Simulation summary

Pt₅GeSb (P4/mmm, no. 123) was studied in r2SCAN meta-GGA, where its principal component of the electric field gradient at the germanium site equals 1.07 ×10²¹ V/m², its quadrupole asymmetry parameter for germanium equals 0.00, its unsigned quadrupole coupling constant (QCC) of Ge equals 5.09 MHz, its highest pure quadrupole resonance frequency of germanium equals 0.849 MHz, its principal component of the electric field gradient at the antimony site equals 5.10 ×10²¹ V/m² and its quadrupole asymmetry parameter for antimony equals 0.00.
Within r2SCAN meta-GGA, SrMg₃Rh₂ (P6/mmm, no. 191) is found to have a principal component of the electric field gradient at the rhodium site of -6.65 ×10²¹ V/m² and a quadrupole asymmetry parameter for rhodium of 0.59.
Pd₃Pt₄In (I4/mmm, no. 139) was studied in r2SCAN meta-GGA, where its principal component of the electric field gradient at the indium site equals -2.42 ×10²¹ V/m², its quadrupole asymmetry parameter for indium equals 0.00, its unsigned quadrupole coupling constant (QCC) of In equals 45.1 MHz and its highest pure quadrupole resonance frequency of indium equals 7.52 MHz.
In₇GaBi₄ (C2/m, no. 12) was studied in r2SCAN+rVV10, where its principal component of the electric field gradient at the gallium site equals 17.0 ×10²¹ V/m², its quadrupole asymmetry parameter for gallium equals 0.09, its unsigned quadrupole coupling constant (QCC) of Ga equals 70.5 MHz and its highest pure quadrupole resonance frequency of gallium equals 35.3 MHz.
Hf₃MnCo₈ (R3m, no. 160) was studied in r2SCAN meta-GGA, where its principal component of the electric field gradient at the manganese site equals -0.09 ×10²¹ V/m², its quadrupole asymmetry parameter for manganese equals 0.00, its unsigned quadrupole coupling constant (QCC) of Mn equals 0.719 MHz and its highest pure quadrupole resonance frequency of manganese equals 0.216 MHz.
double perovskite Sr₂YOsO₆ was studied in r2SCAN meta-GGA, where its principal component of the electric field gradient at the strontium site equals -4.34 ×10²¹ V/m², its quadrupole asymmetry parameter for strontium equals 0.53, its unsigned quadrupole coupling constant (QCC) of Sr equals 32.0 MHz, its highest pure quadrupole resonance frequency of strontium equals 5.21 MHz, its principal component of the electric field gradient at the yttrium site equals 0.92 ×10²¹ V/m² and its quadrupole asymmetry parameter for yttrium equals 0.52.
La₃BeSbS₇ (P6₃, no. 173) was studied in r2SCAN meta-GGA, where its principal component of the electric field gradient at the lanthanum site equals -7.98 ×10²¹ V/m², its quadrupole asymmetry parameter for lanthanum equals 0.66, its unsigned quadrupole coupling constant (QCC) of La equals 39.7 MHz, its highest pure quadrupole resonance frequency of lanthanum equals 8.12 MHz, its principal component of the electric field gradient at the beryllium site equals 0.126 ×10²¹ V/m² and its quadrupole asymmetry parameter for beryllium equals 0.00.
ScHf₃Ti₂ (P6̄2m, no. 189) was studied in r2SCAN meta-GGA, where its principal component of the electric field gradient at the scandium site equals 2.64 ×10²¹ V/m², its quadrupole asymmetry parameter for scandium equals 0.00, its unsigned quadrupole coupling constant (QCC) of Sc equals 14.0 MHz, its highest pure quadrupole resonance frequency of scandium equals 3.01 MHz, its principal component of the electric field gradient at the hafnium site equals 11.9 ×10²¹ V/m² and its quadrupole asymmetry parameter for hafnium equals 0.51.
Within r2SCAN+rVV10, BaAg₂SnSb₂ (P3̄m1, no. 164) is found to have a principal component of the electric field gradient at the barium site of 1.50 ×10²¹ V/m², a quadrupole asymmetry parameter for barium of 0.00, an unsigned quadrupole coupling constant (QCC) of Ba of 8.54 MHz, a highest pure quadrupole resonance frequency of barium of 4.27 MHz, a principal component of the electric field gradient at the silver site of 8.14 ×10²¹ V/m² and a quadrupole asymmetry parameter for silver of 0.00.
Within r2SCAN meta-GGA, Ca₄SnSb (P4/mmm, no. 123) is found to have a principal component of the electric field gradient at the antimony site of -1.04 ×10²¹ V/m², a quadrupole asymmetry parameter for antimony of 0.00, an unsigned quadrupole coupling constant (QCC) of Sb of 13.7 MHz and a highest pure quadrupole resonance frequency of antimony of 4.10 MHz.
Within r2SCAN+rVV10, Ca₃As₂ (R3̄c, no. 167) is found to have a principal component of the electric field gradient at the calcium site of 3.88 ×10²¹ V/m², a quadrupole asymmetry parameter for calcium of 0.26, an unsigned quadrupole coupling constant (QCC) of Ca of 3.83 MHz, a highest pure quadrupole resonance frequency of calcium of 0.815 MHz, a principal component of the electric field gradient at the arsenic site of 1.12 ×10²¹ V/m² and a quadrupole asymmetry parameter for arsenic of 0.00.
Within r2SCAN meta-GGA, LaNiRh (P6̄m2, no. 187) is found to have a principal component of the electric field gradient at the lanthanum site of -9.32 ×10²¹ V/m², a quadrupole asymmetry parameter for lanthanum of 0.00, an unsigned quadrupole coupling constant (QCC) of La of 46.4 MHz, a highest pure quadrupole resonance frequency of lanthanum of 9.95 MHz, a principal component of the electric field gradient at the nickel site of -4.28 ×10²¹ V/m² and a quadrupole asymmetry parameter for nickel of 0.00.
Ag₃In (P6₃/mmc, no. 194) was studied in r2SCAN meta-GGA, where its principal component of the electric field gradient at the silver site equals 1.00 ×10²¹ V/m², its quadrupole asymmetry parameter for silver equals 0.75, its principal component of the electric field gradient at the indium site equals -0.48 ×10²¹ V/m², its quadrupole asymmetry parameter for indium equals 0.00, its unsigned quadrupole coupling constant (QCC) of In equals 8.91 MHz and its highest pure quadrupole resonance frequency of indium equals 1.48 MHz.
Within r2SCAN meta-GGA, HfTaMo (Imma, no. 74) is found to have a principal component of the electric field gradient at the hafnium site of 3.45 ×10²¹ V/m², a quadrupole asymmetry parameter for hafnium of 0.28, an unsigned quadrupole coupling constant (QCC) of Hf of 281 MHz, a highest pure quadrupole resonance frequency of hafnium of 59.7 MHz, a principal component of the electric field gradient at the tantalum site of -4.42 ×10²¹ V/m² and a quadrupole asymmetry parameter for tantalum of 0.35.
TaW (P4/nmm) was studied in r2SCAN meta-GGA, where its principal component of the electric field gradient at the tantalum site equals 5.57 ×10²¹ V/m², its quadrupole asymmetry parameter for tantalum equals 0.00, its unsigned quadrupole coupling constant (QCC) of Ta equals 427 MHz, its highest pure quadrupole resonance frequency of tantalum equals 91.5 MHz, its principal component of the electric field gradient at the tungsten site equals -3.58 ×10²¹ V/m² and its quadrupole asymmetry parameter for tungsten equals 0.00.
Within r2SCAN+U, NiV₂O₄(SeO₃)₂ (P1̄, no. 2) is found to have a principal component of the electric field gradient at the nickel site of 2.13 ×10²¹ V/m², a quadrupole asymmetry parameter for nickel of 0.06, an unsigned quadrupole coupling constant (QCC) of Ni of 8.33 MHz, a highest pure quadrupole resonance frequency of nickel of 4.17 MHz, a principal component of the electric field gradient at the vanadium site of 4.82 ×10²¹ V/m² and a quadrupole asymmetry parameter for vanadium of 0.82.
Within r2SCAN meta-GGA, TlSr₃RhO₆ (R3̄c, no. 167) is found to have a principal component of the electric field gradient at the rhodium site of 4.89 ×10²¹ V/m², a quadrupole asymmetry parameter for rhodium of 0.00, a principal component of the electric field gradient at the oxygen site of -7.55 ×10²¹ V/m², a quadrupole asymmetry parameter for oxygen of 0.47, an unsigned quadrupole coupling constant (QCC) of O of 4.68 MHz and a highest pure quadrupole resonance frequency of oxygen of 1.35 MHz.
C₁₂H₁₀CdN₂O₄ (I4₁22, no. 98) was studied in r2SCAN+rVV10, where its principal component of the electric field gradient at the oxygen site equals -11.3 ×10²¹ V/m², its quadrupole asymmetry parameter for oxygen equals 0.58, its unsigned quadrupole coupling constant (QCC) of O equals 6.98 MHz and its highest pure quadrupole resonance frequency of oxygen equals 1.98 MHz.
Within r2SCAN meta-GGA, Ba₂YPt₄Sn₃ (P4̄m2, no. 115) is found to have a principal component of the electric field gradient at the barium site of 4.83 ×10²¹ V/m², a quadrupole asymmetry parameter for barium of 0.66, an unsigned quadrupole coupling constant (QCC) of Ba of 27.6 MHz, a highest pure quadrupole resonance frequency of barium of 14.8 MHz, a principal component of the electric field gradient at the yttrium site of 8.99 ×10²¹ V/m² and a quadrupole asymmetry parameter for yttrium of 0.00.
Within r2SCAN+rVV10, La3SbS5Cl2 (Cc) is found to have a principal component of the electric field gradient at the antimony site of -24.4 ×10²¹ V/m², a quadrupole asymmetry parameter for antimony of 0.24, an unsigned quadrupole coupling constant (QCC) of Sb of 321 MHz and a highest pure quadrupole resonance frequency of antimony of 95.2 MHz.
Within r2SCAN+rVV10, NaLaSe₂ (R3̄m, no. 166) is found to have a principal component of the electric field gradient at the sodium site of 0.038 ×10²¹ V/m², a quadrupole asymmetry parameter for sodium of 0.00, an unsigned quadrupole coupling constant (QCC) of Na of 0.096 MHz, a highest pure quadrupole resonance frequency of sodium of 0.048 MHz, a principal component of the electric field gradient at the lanthanum site of 3.33 ×10²¹ V/m² and a quadrupole asymmetry parameter for lanthanum of 0.00.
Within r2SCAN meta-GGA, CuAl2AsSe2 (I-4m2) is found to have a principal component of the electric field gradient at the selenium site of -12.5 ×10²¹ V/m² and a quadrupole asymmetry parameter for selenium of 0.87.
Y₃Co₁₁B₄ (P6/mmm, no. 191) was studied in r2SCAN meta-GGA, where its principal component of the electric field gradient at the boron site equals -0.25 ×10²¹ V/m², its quadrupole asymmetry parameter for boron equals 0.00, its unsigned quadrupole coupling constant (QCC) of B equals 0.245 MHz and its highest pure quadrupole resonance frequency of boron equals 0.122 MHz.
K₃AgSe₂ (R3̄c, no. 167) was studied in r2SCAN+rVV10, where its principal component of the electric field gradient at the selenium site equals 16.2 ×10²¹ V/m² and its quadrupole asymmetry parameter for selenium equals 0.00.
Within r2SCAN meta-GGA, ScRuCuAl (Pmmm, no. 47) is found to have a principal component of the electric field gradient at the aluminum site of -2.76 ×10²¹ V/m², a quadrupole asymmetry parameter for aluminum of 0.25, an unsigned quadrupole coupling constant (QCC) of Al of 9.78 MHz and a highest pure quadrupole resonance frequency of aluminum of 2.90 MHz.
Within r2SCAN+rVV10, Li₂Cd(CO₃)₂ (R3̄, no. 148) is found to have a principal component of the electric field gradient at the lithium site of 0.10 ×10²¹ V/m², a quadrupole asymmetry parameter for lithium of 0.00, an unsigned quadrupole coupling constant (QCC) of Li of 0.097 MHz, a highest pure quadrupole resonance frequency of lithium of 0.048 MHz, a principal component of the electric field gradient at the cadmium site of -4.77 ×10²¹ V/m² and a quadrupole asymmetry parameter for cadmium of 0.00.
Sr₂FeTiO₆ (P4/mmm, no. 123) was studied in r2SCAN+U, where its principal component of the electric field gradient at the titanium site equals 2.44 ×10²¹ V/m², its quadrupole asymmetry parameter for titanium equals 0.00, its unsigned quadrupole coupling constant (QCC) of Ti equals 14.5 MHz and its highest pure quadrupole resonance frequency of titanium equals 3.12 MHz.
Within r2SCAN meta-GGA, Ba₂Sr₂Ga₃ (C2/m, no. 12) is found to have a principal component of the electric field gradient at the barium site of -5.49 ×10²¹ V/m², a quadrupole asymmetry parameter for barium of 0.54, an unsigned quadrupole coupling constant (QCC) of Ba of 31.3 MHz, a highest pure quadrupole resonance frequency of barium of 16.4 MHz, a principal component of the electric field gradient at the strontium site of 5.55 ×10²¹ V/m² and a quadrupole asymmetry parameter for strontium of 0.04.
Within r2SCAN meta-GGA, SrZnGa2Al (I-4m2) is found to have a principal component of the electric field gradient at the aluminum site of -1.85 ×10²¹ V/m², a quadrupole asymmetry parameter for aluminum of 0.00, an unsigned quadrupole coupling constant (QCC) of Al of 6.56 MHz and a highest pure quadrupole resonance frequency of aluminum of 1.97 MHz.
Within r2SCAN meta-GGA, La2Pt3Ga2 (Cmcm) is found to have a principal component of the electric field gradient at the gallium site of 4.06 ×10²¹ V/m², a quadrupole asymmetry parameter for gallium of 0.98, an unsigned quadrupole coupling constant (QCC) of Ga of 16.8 MHz and a highest pure quadrupole resonance frequency of gallium of 9.66 MHz.
Sc₄SnBiN (Cmcm, no. 63) was studied in r2SCAN meta-GGA, where its principal component of the electric field gradient at the tin site equals -2.88 ×10²¹ V/m², its quadrupole asymmetry parameter for tin equals 0.06, its principal component of the electric field gradient at the bismuth site equals -5.34 ×10²¹ V/m², its quadrupole asymmetry parameter for bismuth equals 0.26, its unsigned quadrupole coupling constant (QCC) of Bi equals 54.5 MHz and its highest pure quadrupole resonance frequency of bismuth equals 9.03 MHz.
CsK₃As₂O₅ (Cm, no. 8) was studied in r2SCAN meta-GGA, where its principal component of the electric field gradient at the cesium site equals 15.3 ×10²¹ V/m², its quadrupole asymmetry parameter for cesium equals 0.22, its unsigned quadrupole coupling constant (QCC) of Cs equals 1.27 MHz and its highest pure quadrupole resonance frequency of cesium equals 0.271 MHz.